Calculated properties

Formula & Symmetry & Theory & Interband ε2 (3 eV) & Interband ε2 (5 eV) \\
\hline
orthorhombic Ni2Ge3 & Pnma & DFT-r2SCAN & 23 & 11 \\